When rhombohedral BaCaO₂ (space group R3̄m, rhombohedral) is calculated with r2SCAN, the K_0 is 90 GPa.
We ran r2SCAN+rVV10 on C23H14O3 (space group P-1) and found that its energy offset between the first and second valence bands is 0.02 eV.
We ran r2SCAN+rVV10 on cubic RaAt₂ (space group Fm3̄m, cubic) and found that its energy above hull (E_hull) is 39 meV per atom, its volumetric mass density is 6.68 g/cm^3 and its formation energy with SOC is -1.611 eV/atom.
We ran r2SCAN+rVV10 on Cs2CeBi2S6 (space group C2/m) and found that its EFG tensor eigenvalue V_zz for Bi is -2.84 ×10²¹ V/m², its EFG asymmetry parameter η at the Bi site is 0.82, its magnitude of the Bi quadrupole coupling constant is 29.0 MHz and its highest Bi NQR frequency is 4.56 MHz.
We ran r2SCAN on hexagonal HfTiCSe (space group P6₃mc, hexagonal) and found that its interband ε_2 at 0.5 eV is 46, its interband ε_2 at 0.75 eV is 39, its interband ε_2 at 1 eV is 35, its interband ε_2 at 1.25 eV is 29, its interband ε_2 at 1.5 eV is 19 and its interband ε_2 at 2 eV is 9.5.
We ran r2SCAN+U on monoclinic Li₂CuNiF₆ (space group P2₁/c, monoclinic) and found that its largest sphere-integrated spin magnetic moment is 1.74 μ_B, its average spin splitting within 1 eV below the valence band maximum is 0.013 eV, its mean spin splitting ⟨ΔE_s⟩ of the empty bands (lowest 1 eV) is 0.005 eV and its energy of the lowest competing magnetic order relative to the lowest altermagnetic order is 0.1 meV per magnetic atom.
We ran r2SCAN+U on trigonal La₂WO₆ (space group P3̄, trigonal) and found that its heat of formation is -3.27 eV/atom. Experiment gives La2WO6 (phase not stated) a formation enthalpy of -3.233 eV/atom.
When tetragonal Al₂CO (space group I4̄2d, tetragonal) is calculated with PET-OMat-S (machine-learned potential), the lowest optical phonon frequency at Γ (imaginary shown as negative) is 260.7 cm^-1, the lattice thermal conductivity (κ_xx + κ_yy + κ_zz)/3 at 300 K is 30.52 W/m·K, the in-plane (⊥ c) lattice thermal conductivity at 300 K is 28.91 W/m·K, the κ_L along the c axis at 300 K is 33.74 W/m·K and the orientation-averaged phonon thermal conductivity at 300 K for isotopically pure material is 30.57 W/m·K.